Ru4Rh2Pt3 in C2/m, 99Ru Mössbauer spectrum
functional: DFT (r2SCAN)
mean isomer shift δ with respect to metallic ruthenium: -0.12 mm/s